DFT results

Calculations on FeCo3Ga4 in P4/mmm with PBEsol+DMFT yield an electronic heat capacity coefficient γ of 39.464 mJ/(mol K²).

Calculations on the (11-20) facet of Ba2RhNi in No. 160 (t_film = 6.4 Å) with PBEsol+DMFT yield an electronic heat capacity coefficient γ of 16.700 mJ/(mol K²).

With PBEsol+DMFT, we obtain for RuRh2Co in P4/mmm an electronic heat capacity coefficient γ of 25.216 mJ/(mol K²).

With PBEsol+DMFT, we obtain for CsFe2P2 in No. 139 (in the CsFe2As2 lattice) an electronic heat capacity coefficient γ of 16.100 mJ/(mol K²).

With PBEsol+DMFT, we obtain for RhNiP in No. 129 an electronic heat capacity coefficient γ of 0.993 mJ/(mol K²).

With PBEsol+DMFT, we obtain for γ-Ti3O5 in C2/c an electronic heat capacity coefficient γ of 17.712 mJ/(mol K²).

Calculations on NaCu4P3 in No. 166 with PBEsol+DMFT yield an electronic heat capacity coefficient γ of 7.880 mJ/(mol K²).

With PBEsol+DMFT, we obtain for Pd2Pt2Al in I4/mmm (+2% uniaxial strain along [100]) an electronic heat capacity coefficient γ of 11.850 mJ/(mol K²).

With PBEsol+DMFT, we obtain for Nb2Mn2FeAl in No. 63 an electronic heat capacity coefficient γ of 65.88 mJ/(mol K²).

Calculations on TiPtSe4 in No. 164 with PBEsol+DMFT yield an electronic heat capacity coefficient γ of 3.816 mJ/(mol K²).

Calculations on Ta3Ru4Zn in No. 166 with PBEsol+DMFT yield an electronic heat capacity coefficient γ of 10.128 mJ/(mol K²).

With PBEsol+DMFT, we obtain for the (010) surface of Sc3Ir2Co in Cmmm (6.7 Å film) an electronic heat capacity coefficient γ of 25.794 mJ/(mol K²).